Calculated properties

SrMg5P4 (space group P-3m1); r2SCAN meta-GGA; lowest Γ-point phonon frequency excluding acoustic modes (imaginary reported as negative) 87.45 cm^-1; mean electronic dielectric constant ε∞ 7.341; directionally averaged long-wavelength refractive index 2.709
Cu2TaTi (space group P-6m2, hexagonal); r2SCAN+SOC; heat of formation 0.23 eV/atom